Task: estimate the r2SCAN result for CaNi6Cu6 (space group Immm).
Answer: convex hull distance ΔE_hull 48 meV/atom, cohesive energy per atom 4.11 eV per atom, Fermi-level density of states 0.63 per eV per atom, bare Sommerfeld coefficient 19.2 mJ/(mol K²) and mass density 8.06 g/cm^3

Q: What does r2SCAN give for LiSrPd (space group P4/nmm)?
A: The convex hull distance ΔE_hull is 0.0 meV/atom, the cohesive energy per atom is 2.92 eV per atom, the Fermi-level density of states is 0.39 per eV per atom, the bare Sommerfeld coefficient is 2.73 mJ/(mol K²) and the mass density is 4.70 g/cm^3.

Q: What does r2SCAN give for YSc₃Pt₂ (space group Pmc2₁)?
A: The convex hull distance ΔE_hull is 9 meV/atom, the cohesive energy per atom is 5.64 eV per atom, the Fermi-level density of states is 0.92 per eV per atom, the bare Sommerfeld coefficient is 13.08 mJ/(mol K²), the mass density is 7.92 g/cm^3 and the ΔHf (incl. SOC) is -1.043 eV per atom.

Q: What does r2SCAN+rVV10 give for RbTcH₂Br₈ (space group C2/m)?
A: The convex hull distance ΔE_hull is 62 meV/atom, the cohesive energy per atom is 2.64 eV per atom, the Fermi-level density of states is 0.30 per eV per atom, the bare Sommerfeld coefficient is 8.4 mJ/(mol K²) and the mass density is 4.04 g/cm^3.

Task: estimate the r2SCAN result for Fe₃NiAs₈ (space group P2/m).
Answer: convex hull distance ΔE_hull 3 meV/atom, cohesive energy per atom 3.64 eV per atom, Fermi-level density of states 0.22 per eV per atom, bare Sommerfeld coefficient 6.1 mJ/(mol K²) and mass density 7.35 g/cm^3

Q: What does r2SCAN give for La₂IrPd₃Ge₄ (space group P4̄m2)?
A: The convex hull distance ΔE_hull is 28 meV/atom, the cohesive energy per atom is 5.14 eV per atom, the Fermi-level density of states is 0.53 per eV per atom, the bare Sommerfeld coefficient is 12.6 mJ/(mol K²), the mass density is 9.32 g/cm^3 and the ΔHf (incl. SOC) is -0.858 eV per atom.

Task: estimate the r2SCAN result for Mn₃PaSe₆ (space group R3).
Answer: convex hull distance ΔE_hull 66 meV/atom, cohesive energy per atom 4.17 eV per atom, Fermi-level density of states 0.38 per eV per atom, bare Sommerfeld coefficient 9.0 mJ/(mol K²), mass density 6.02 g/cm^3 and ΔHf (incl. SOC) -1.052 eV per atom

Q: What does r2SCAN give for Sc₄MgPd₅ (space group P4/mmm)?
A: The convex hull distance ΔE_hull is 0.0 meV/atom, the cohesive energy per atom is 4.71 eV per atom, the Fermi-level density of states is 0.51 per eV per atom, the bare Sommerfeld coefficient is 12.0 mJ/(mol K²) and the mass density is 7.00 g/cm^3.

Q: What does r2SCAN give for Ni₃VSe₃S (space group R3m)?
A: The convex hull distance ΔE_hull is 18 meV/atom, the cohesive energy per atom is 4.22 eV per atom, the Fermi-level density of states is 0.35 per eV per atom, the bare Sommerfeld coefficient is 6.56 mJ/(mol K²) and the mass density is 5.28 g/cm^3.

Q: What does r2SCAN give for BaAuSn₂ (space group C2/c)?
A: The convex hull distance ΔE_hull is 49 meV/atom, the cohesive energy per atom is 3.62 eV per atom, the Fermi-level density of states is 0.36 per eV per atom, the bare Sommerfeld coefficient is 3.36 mJ/(mol K²), the mass density is 8.07 g/cm^3 and the ΔHf (incl. SOC) is -0.632 eV per atom.

Task: estimate the r2SCAN result for FeRhPd₆ (space group P4/mmm).
Answer: convex hull distance ΔE_hull 68 meV/atom, cohesive energy per atom 4.38 eV per atom, Fermi-level density of states 0.94 per eV per atom, bare Sommerfeld coefficient 17.76 mJ/(mol K²) and mass density 11.35 g/cm^3

Q: What does r2SCAN give for La₂PdSn₈ (space group P4/mmm)?
A: The convex hull distance ΔE_hull is 98 meV/atom, the cohesive energy per atom is 3.91 eV per atom, the Fermi-level density of states is 0.57 per eV per atom, the bare Sommerfeld coefficient is 14.7 mJ/(mol K²), the mass density is 7.62 g/cm^3 and the ΔHf (incl. SOC) is -0.446 eV per atom.

Task: estimate the r2SCAN result for ScMg₂Ga₃ (space group P4/mmm).
Answer: convex hull distance ΔE_hull 104 meV/atom, cohesive energy per atom 2.95 eV per atom, Fermi-level density of states 0.36 per eV per atom, bare Sommerfeld coefficient 5.16 mJ/(mol K²) and mass density 4.54 g/cm^3

Task: estimate the r2SCAN+rVV10 result for La₆SbS₅ (space group C2/m).
Answer: convex hull distance ΔE_hull 34 meV/atom, cohesive energy per atom 5.90 eV per atom, Fermi-level density of states 0.49 per eV per atom, bare Sommerfeld coefficient 13.8 mJ/(mol K²), mass density 5.76 g/cm^3 and ΔHf (incl. SOC) -2.275 eV per atom

Q: What does r2SCAN give for LaRh₂Ge₂ (space group I4/mmm)?
A: The convex hull distance ΔE_hull is 0.0 meV/atom, the cohesive energy per atom is 5.48 eV per atom, the Fermi-level density of states is 0.48 per eV per atom, the bare Sommerfeld coefficient is 5.70 mJ/(mol K²) and the mass density is 8.71 g/cm^3.

Q: What does r2SCAN give for La3Pt3Ga8 (space group C2/m)?
A: The convex hull distance ΔE_hull is 91 meV/atom, the cohesive energy per atom is 4.54 eV per atom, the Fermi-level density of states is 0.39 per eV per atom, the bare Sommerfeld coefficient is 12.7 mJ/(mol K²), the mass density is 9.44 g/cm^3 and the ΔHf (incl. SOC) is -0.850 eV per atom.

Q: What does r2SCAN give for TiAuZn₂ (space group F4̄3m)?
A: The convex hull distance ΔE_hull is 46 meV/atom, the cohesive energy per atom is 3.04 eV per atom, the Fermi-level density of states is 0.47 per eV per atom, the bare Sommerfeld coefficient is 4.40 mJ/(mol K²), the mass density is 10.16 g/cm^3 and the ΔHf (incl. SOC) is -0.300 eV per atom.

Q: What does r2SCAN give for Sc₁₂Pd₆Bi (space group Im3̄)?
A: The convex hull distance ΔE_hull is 76 meV/atom, the cohesive energy per atom is 4.60 eV per atom, the Fermi-level density of states is 0.51 per eV per atom, the bare Sommerfeld coefficient is 22.6 mJ/(mol K²), the mass density is 5.68 g/cm^3 and the ΔHf (incl. SOC) is -0.629 eV per atom.

Task: estimate the r2SCAN result for Mg₃TaPt₁₂ (space group P4/mmm).
Answer: convex hull distance ΔE_hull 4 meV/atom, cohesive energy per atom 5.77 eV per atom, Fermi-level density of states 0.72 per eV per atom, bare Sommerfeld coefficient 27.0 mJ/(mol K²), mass density 17.64 g/cm^3 and ΔHf (incl. SOC) -0.664 eV per atom

Q: What does r2SCAN give for Sr3CaAu4 (space group Im-3m)?
A: The convex hull distance ΔE_hull is 66 meV/atom, the cohesive energy per atom is 3.41 eV per atom, the Fermi-level density of states is 0.67 per eV per atom, the bare Sommerfeld coefficient is 12.56 mJ/(mol K²), the mass density is 8.52 g/cm^3 and the ΔHf (incl. SOC) is -0.761 eV per atom.

Task: estimate the r2SCAN result for Nb2MoB2 (space group P4/mbm).
Answer: convex hull distance ΔE_hull 0.0 meV/atom, cohesive energy per atom 6.89 eV per atom, Fermi-level density of states 0.26 per eV per atom, bare Sommerfeld coefficient 3.10 mJ/(mol K²) and mass density 8.25 g/cm^3

Q: What does r2SCAN give for Pt (space group I4/mmm)?
A: The convex hull distance ΔE_hull is 0.0 meV/atom, the cohesive energy per atom is 5.68 eV per atom, the Fermi-level density of states is 1.07 per eV per atom, the bare Sommerfeld coefficient is 2.52 mJ/(mol K²) and the mass density is 20.93 g/cm^3.
As measured, Pt (Fm-3m) has a cohesive energy of 5.6 eV per atom (sublimation energy), a Sommerfeld coefficient of 6.63 mJ/(mol K²) (low-temperature specific heat) and a density of 21.45 g/cm³ (pure).

Task: estimate the r2SCAN result for CaIrGe₂Si (space group I4mm).
Answer: convex hull distance ΔE_hull 121 meV/atom, cohesive energy per atom 4.88 eV per atom, Fermi-level density of states 0.34 per eV per atom, bare Sommerfeld coefficient 3.95 mJ/(mol K²), mass density 7.19 g/cm^3 and ΔHf (incl. SOC) -0.554 eV per atom

Task: estimate the r2SCAN result for Zr₄IrZn (space group I422).
Answer: convex hull distance ΔE_hull 44 meV/atom, cohesive energy per atom 5.67 eV per atom, Fermi-level density of states 0.95 per eV per atom, bare Sommerfeld coefficient 13.38 mJ/(mol K²), mass density 8.67 g/cm^3 and ΔHf (incl. SOC) -0.447 eV per atom

Q: What does r2SCAN give for PdAg3 (space group Pm-3m)?
A: The convex hull distance ΔE_hull is 0.0 meV/atom, the cohesive energy per atom is 3.25 eV per atom, the Fermi-level density of states is 0.29 per eV per atom, the bare Sommerfeld coefficient is 2.68 mJ/(mol K²) and the mass density is 10.76 g/cm^3.

Q: What does r2SCAN give for Ca₂RhIr₄B₄ (space group Fmmm)?
A: The convex hull distance ΔE_hull is 31 meV/atom, the cohesive energy per atom is 6.42 eV per atom, the Fermi-level density of states is 0.38 per eV per atom, the bare Sommerfeld coefficient is 9.9 mJ/(mol K²), the mass density is 10.88 g/cm^3 and the ΔHf (incl. SOC) is -0.687 eV per atom.

Task: estimate the r2SCAN result for Y₆AlSe₃S₂ (space group C2/m).
Answer: convex hull distance ΔE_hull 46 meV/atom, cohesive energy per atom 5.30 eV per atom, Fermi-level density of states 0.40 per eV per atom, bare Sommerfeld coefficient 11.2 mJ/(mol K²) and mass density 5.05 g/cm^3

Task: estimate the r2SCAN result for ScFe₂B₂ (space group I4/mmm).
Answer: convex hull distance ΔE_hull 61 meV/atom, cohesive energy per atom 5.63 eV per atom, Fermi-level density of states 0.36 per eV per atom, bare Sommerfeld coefficient 4.20 mJ/(mol K²) and mass density 5.69 g/cm^3

Q: What does r2SCAN give for MnFe₂ (space group C2/m)?
A: The convex hull distance ΔE_hull is 98 meV/atom, the cohesive energy per atom is 4.09 eV per atom, the Fermi-level density of states is 0.57 per eV per atom, the bare Sommerfeld coefficient is 4.02 mJ/(mol K²) and the mass density is 7.49 g/cm^3.

Task: estimate the r2SCAN result for ErCo₂B₂ (space group I4/mmm).
Answer: convex hull distance ΔE_hull 0.0 meV/atom, Fermi-level density of states 0.30 per eV per atom, bare Sommerfeld coefficient 3.50 mJ/(mol K²) and mass density 8.95 g/cm^3

Task: estimate the r2SCAN+rVV10 result for NdSb (space group Fm-3m) (remark: 4f levels left out).
Answer: convex hull distance ΔE_hull 0.0 meV/atom, Fermi-level density of states 0.11 per eV per atom, bare Sommerfeld coefficient 0.54 mJ/(mol K²), mass density 6.84 g/cm^3 and ΔHf (incl. SOC) -1.445 eV per atom
In experiments on NdSb (Fm-3m), the formation enthalpy is -58.8 kcal/mol (NaCl type).

Task: estimate the r2SCAN result for Y₂AuZn₂ (space group C2/m).
Answer: convex hull distance ΔE_hull 83 meV/atom, cohesive energy per atom 3.49 eV per atom, Fermi-level density of states 0.79 per eV per atom, bare Sommerfeld coefficient 9.30 mJ/(mol K²), mass density 7.70 g/cm^3 and ΔHf (incl. SOC) -0.591 eV per atom